DFT results

When Hf on Zr's site in amorphous Zr2Al2O7 is calculated with HSE06 (remark: this method missed its lab check; a learned potential made the glass; only 2 of 6 sites gave a value), the site-to-site standard deviation of the vertical transition level (-1 → 0) relative to the valence band maximum is 0.26 eV.
We ran HSE06 on the Ca(In) defect in melt-quenched amorphous In2O3 (remark: this method missed its lab check; a learned potential made the glass; only 2 of 6 sites gave a value) and found that its site-to-site standard deviation of the vertical transition level (-1 → 0) relative to the valence band maximum is 0.02 eV.
We ran HSE06 on the Ca(Al) defect in melt-quenched amorphous Al2HfO5 (remark: this method missed its lab check; a learned potential made the glass) and found that its site-to-site standard deviation of the vertical transition level (0 → -1) relative to the valence band maximum is 0.32 eV.
When the P(O) defect in melt-quenched amorphous Ga2O3 is calculated with HSE06 (remark: this method missed its lab check; a learned potential made the glass; often inside a band), the site-to-site standard deviation of the vertical transition level (0 → -1) relative to the valence band maximum is 0.34 eV.